Q: What does PBE force theorem, mean field give for LiMnPdGe in F-43m (transition: Curie)?
A: The mean-field Curie temperature by the force theorem is 941 K.

Task: estimate the PBE force theorem, mean field result for CrSCl in I41md (transition: Curie).
Answer: mean-field Curie temperature by the force theorem 273 K